{"compound": "Al3AgAs2Te2", "space_group": "P-4m2", "method": "an optimally tuned hybrid (PBE-based)", "optimally tuned short-range exact-exchange fraction [%]": 35.7, "Wannier spread Ω of the orbital used for tuning [Å²]": 3.03}
{"compound": "MgHgTe2", "space_group": "I-42d", "method": "an optimally tuned hybrid (PBE-based)", "optimally tuned short-range exact-exchange fraction [%]": 31.2, "Wannier spread Ω of the orbital used for tuning [Å²]": 9.57}